Simulation summary

LDA+U run on rutile titanium dioxide finished: volume of the unit cell = 62.32 Å³, number of atoms in the cell = 6, volume per atom = 10.39 Å³
PBEsol run on chalcopyrite copper aluminum ditelluride finished: volume of the unit cell = 430.6 Å³, number of formula units Z = 4
MACE-MPA-0 (machine-learned potential) run on Ga3InGe4O14 (R-3m) finished: volume of the unit cell (hexagonal axes, 66 atoms) = 673.0 Å³
r²SCAN+rVV10 run on SnHgAg2Te2S2 (C2) finished: volume of the unit cell (Z = 2) = 451.2 Å³
r2SCAN run on wurtz-kesterite SnZnLi2S4 finished: volume of the unit cell (16 atoms) = 342.0 Å³
rev-vdW-DF2 run on K2SnBr4 (C2/m) (remark: doubtful: it relaxed to a cell whose proportions differ from the given one's by over 8%) finished: volume of the unit cell = 487.0 Å³, number of atoms in the cell = 14
GFN1-xTB (tight binding) run on Ga2In2As3Sb (P3m1) finished: volume of the unit cell (8 atoms) = 212.7 Å³
PBEsol run on TaHfAl4C5 (R3m) finished: volume of the unit cell (hexagonal axes) = 376.1 Å³, number of formula units Z = 3, volume per atom = 11.40 Å³
r2SCAN run on BaSiP2O8 (C2/m) finished: volume of the unit cell (24 atoms) = 300.0 Å³, volume per atom = 12.50 Å³
PBEsol run on Zn2Pt2LaSr (P-3m1) finished: volume of the unit cell (6 atoms) = 133.7 Å³, volume per atom = 22.28 Å³
HSE06 run on RbAuS2 (Cmcm) finished: volume of the unit cell = 560.3 Å³, number of formula units Z = 4
CHGNet 0.3.0 (machine-learned potential) run on PtCeSi2 (Cmcm) finished: volume of the unit cell (Z = 4) = 299.4 Å³, volume per atom = 18.71 Å³